First-principles data

monoclinic Ag2Al2S3Se (C2, no. 5), substitutional fluorine impurity at the sulfur site, crystallographic site 4c, frac. coords. [0.25, 0.27, 0.7]; HSE; trap level Et − Ev (1+/1−): 2.22 eV; trap depth Ec − Et (1+/1−): 0.69 eV
Y3CuSiS7 (P63), Cu on Y's site; HSE (remark: further charges may be stable); trap level Et − Ev (0/1−): 0.27 eV; trap depth Ec − Et (0/1−): 2.48 eV; trap level Et − Ev (1−/2−): 1.23 eV; trap depth Ec − Et (1−/2−): 1.51 eV
AlN, substitutional silicon impurity at the aluminum site neighboring a nitrogen vacancy; r²SCAN (remark: Si_Al–v_N(+4) may not be converged); trap level Et − Ev (4+/2+): -0.09 eV
amorphous Nb28.57O71.43, substitutional tantalum impurity at the niobium site, mean across sites; HSE (remark: this method failed its lab check; a learned potential made the glass; the carrier often lies away from the defect); trap level Et − Ev (0/1−): 3.98 eV; trap depth Ec − Et (0/1−): 0.34 eV; trap level Et − Ev (1−/2−): 3.97 eV; trap depth Ec − Et (1−/2−): 0.35 eV; trap level Et − Ev (0/2−): 3.97 eV; trap depth Ec − Et (0/2−): 0.34 eV
orthorhombic CaMgSi (Pnma, no. 62), substitutional aluminum impurity at the magnesium site; r2SCAN with HSE06 band edges; trap level Et − Ev (1+/0): 0.28 eV; trap depth Ec − Et (1+/0): 0.01 eV
Ba2MgSi2O7 (C2/c), K on Ba's site; HSE (remark: further charges may be stable); trap level Et − Ev (0/1−): 0.65 eV; trap depth Ec − Et (0/1−): 5.60 eV
KAgO (I4/mmm), Cd on Ag's site; HSE; trap level Et − Ev (1+/0): 2.08 eV; trap depth Ec − Et (1+/0): 0.86 eV; trap level Et − Ev (0/1−): 2.82 eV; trap depth Ec − Et (0/1−): 0.12 eV
MgGa2GeN4 (I-42m), Ga on Ge's site; r2SCAN with HSE06 band edges (remark: further charges may be stable); trap level Et − Ev (0/1−): 0.82 eV; trap depth Ec − Et (0/1−): 2.61 eV
monoclinic CuInS3Sr (P2_1/m, no. 11), sulfur vacancy, crystallographic site 2e, x/a = 0.78, y/b = 0.25, z/c = 0.47; DD-RSH-CAM; trap level Et − Ev (2+/0): 1.10 eV; trap depth Ec − Et (2+/0): 1.23 eV
monoclinic MgNa4O6Te (C2, no. 5), sodium vacancy, 2a site at (0, 0, 0); HSE (remark: further charges may be stable); trap level Et − Ev (0/1−): 0.94 eV; trap depth Ec − Et (0/1−): 3.66 eV
rhombohedral MoO12Sc6 (R-3, no. 148), native molybdenum interstitial; HSE; trap level Et − Ev (6+/5+): 1.84 eV; trap depth Ec − Et (6+/5+): 1.95 eV; trap level Et − Ev (5+/4+): 2.22 eV; trap depth Ec − Et (5+/4+): 1.58 eV; trap level Et − Ev (4+/3+): 2.51 eV; trap depth Ec − Et (4+/3+): 1.29 eV
BeS (R3m), Be vacancy, site 3a at 0 0 0.68; r2SCAN with HSE06 band edges (remark: further charges may be stable); trap level Et − Ev (1−/2−): 1.85 eV; trap depth Ec − Et (1−/2−): 2.25 eV
cubic Ag3S4Ta (P-43m, no. 215), substitutional phosphorus impurity at the sulfur site; r2SCAN+rVV10 with HSE06 band edges; trap level Et − Ev (0/1−): 1.08 eV; trap depth Ec − Et (0/1−): 1.70 eV
2H-CSi, substitutional boron impurity at the silicon site; r2SCAN with HSE06 band edges; trap level Et − Ev (0/1−): 0.16 eV; trap depth Ec − Et (0/1−): 3.00 eV [measured: CSi (4H, P63mc): defect level above the valence band = 0.628 eV (single crystal, for B, acceptor); CSi (6H, P63mc): defect level above the valence band = 300 meV (for B, acceptor)]
tetragonal Ag2BGaO4 (I-4, no. 82), substitutional nitrogen impurity at the oxygen site; DD-RSH-CAM; trap level Et − Ev (0/1−): 2.52 eV; trap depth Ec − Et (0/1−): 0.69 eV
monoclinic AsIrSb (P2_1/c, no. 14), substitutional silicon impurity at the arsenic site; r2SCAN with HSE06 band edges; trap level Et − Ev (0/1−): 0.01 eV; trap depth Ec − Et (0/1−): 1.27 eV
MgCd4Se5 (I-4), Mg vacancy; r2SCAN+rVV10 with HSE06 band edges (remark: further charges may be stable); trap level Et − Ev (1−/2−): 1.04 eV; trap depth Ec − Et (1−/2−): 0.90 eV
rhombohedral BaO3Zr (R-3c, no. 167), interstitial hydrogen; r2SCAN with HSE06 band edges; trap level Et − Ev (1+/1−): 3.90 eV; trap depth Ec − Et (1+/1−): 0.80 eV
MgCN2 (P63/mmc), Cu on Mg's site; r2SCAN with HSE06 band edges; trap level Et − Ev (1+/0): 0.76 eV; trap depth Ec − Et (1+/0): 4.21 eV; trap level Et − Ev (0/1−): 2.26 eV; trap depth Ec − Et (0/1−): 2.71 eV
Be2SnGeAs4 (I-4), C on As's site; DD-RSH-CAM; trap level Et − Ev (0/1−): 0.03 eV; trap depth Ec − Et (0/1−): 1.27 eV
tetragonal GeO6SbSc (P4_2nm, no. 102), substitutional nitrogen impurity at the oxygen site, crystallographic site 4c, frac. coords. [0.18, 0.18, 0.49]; HSE; trap level Et − Ev (0/1−): 2.09 eV; trap depth Ec − Et (0/1−): 1.70 eV
Cu2CdSiSe2S2 (C2), S vacancy; r2SCAN with HSE06 band edges; trap level Et − Ev (2+/0): 0.22 eV; trap depth Ec − Et (2+/0): 1.65 eV; trap level Et − Ev (0/1−): 1.74 eV; trap depth Ec − Et (0/1−): 0.12 eV
AgCd2AlO4 (I-42m), In on Cd's site; HSE; trap level Et − Ev (1+/0): 1.34 eV; trap depth Ec − Et (1+/0): 0.02 eV
cubic ordered CdTe0.75Se0.25 (P-43m, no. 215), selenium vacancy; HSE (remark: further charges may be stable); trap level Et − Ev (2+/0): 1.11 eV; trap depth Ec − Et (2+/0): 0.33 eV